Computed values

crystal  space group  functional  result
Ir2AgRu4  Imm2  r²SCAN  cell volume 199.7 Å³; number of formula units Z 2
CrPd12Ag3  P4/mmm  r²SCAN  unit cell volume (Z = 1) 244.0 Å³
ScZrAg  Cmcm  r²SCAN  unit cell volume 252.8 Å³; number of formula units Z 4; volume per atom 21.07 Å³
NiH  Fm-3m  r²SCAN  cell volume 49.83 Å³; number of atoms in the cell 8
TiGeO4  Cmmm  rigid-ion Morse (force field)  unit cell volume (Z = 2) 119.1 Å³
Mg10MnBi6Te2  P3m1  r2SCAN+rVV10  unit cell volume (19 atoms) 540.9 Å³; volume per atom 28.47 Å³
Hf2Pt12AlGa  I4/mmm  TM  volume of the unit cell 487.2 Å³; number of formula units Z 2; volume per atom 15.22 Å³
RuCuZn2  P4/mmm  r²SCAN  unit cell volume 51.83 Å³; number of formula units Z 1
Ba2SrPd2  Immm  r²SCAN  unit cell volume 354.1 Å³; number of atoms in the cell 10
Ba4Mn2Nb2O11  C2/m  r2SCAN+U  unit cell volume (38 atoms) 558.2 Å³
Dy2S3  Pnma  RPBE  unit cell volume (Z = 4) 446.2 Å³
AgBC4P2N2  Cmm2  GGA-PBEsol  cell volume V (20 atoms) 438.7 Å³; volume per atom 21.93 Å³
CaGe2O5  P-1  r²SCAN  unit-cell volume 182.4 Å³; number of atoms in the cell 16
YCu4Al8  I4/mmm  PET-OMAD-S (machine-learned potential)  volume of the unit cell 387.3 Å³; number of formula units Z 2
Fr2GdF6  P-62m  r²SCAN  unit cell volume 176.8 Å³; number of formula units Z 1
Ca6SnGeO2  I4/mmm  PET-OMat-S (machine-learned potential)  volume of the conventional unit cell 441.3 Å³; number of formula units Z 2; volume per atom 22.07 Å³
HfZr7C5N3  Cm  GGA-PBE  volume of the conventional unit cell 406.5 Å³; number of formula units Z 2
rhombohedral Sb  R-3m  PBE+D3  conventional cell volume (hexagonal axes) 188.7 Å³; number of atoms in the cell 6
RuMoSi4C6  P3m1  HSE  unit cell volume (Z = 1) 131.3 Å³
Sr2SbH  P4/nmm  GGA-PBEsol  volume of the conventional unit cell (8 atoms) 209.2 Å³; volume per atom 26.16 Å³
La12NiAuIn4  P-62m  PET-OMat-S (machine-learned potential)  unit cell volume 575.1 Å³; number of formula units Z 1; volume per atom 31.95 Å³
ordered K1.5Na1.5Bi  P-6m2  r2SCAN+D3(BJ)  conventional cell volume 296.2 Å³; number of atoms in the cell 8; volume per atom 37.02 Å³
Ba3SrTa2O9  P-3m1  HSE  cell volume (Z = 1) 233.3 Å³
Ir2CuAl  Fm-3m  r2SCAN+D3(BJ)  unit cell volume 207.6 Å³; number of atoms in the cell 16; volume per atom 12.98 Å³
Ru2CoCuAl2  Cmmm  MACE-MPA-0 (machine-learned potential)  unit cell volume (12 atoms) 155.0 Å³
ZnCN2  R-3m  rVV10  volume of the unit cell (hexagonal axes) 132.2 Å³; number of atoms in the cell 12
Ba2Pb  Pnma  GGA-PBEsol  conventional cell volume 510.6 Å³; number of formula units Z 4
Hf2Al  I4/mcm  GGA-PBEsol  unit cell volume (12 atoms) 237.3 Å³; volume per atom 19.78 Å³
Ca4Fe14O25  R32  r2SCAN+U  unit cell volume (hexagonal axes) 1489 Å³; number of atoms in the cell 129
Li2PdF4  P21/c  r2SCAN+rVV10  cell volume V (14 atoms) 149.0 Å³
Zr2GaC  C2/m  BEEF-vdW  unit-cell volume 136.4 Å³; number of atoms in the cell 8
MnCoGa2  Pnma  r²SCAN  unit cell volume (Z = 4) 229.4 Å³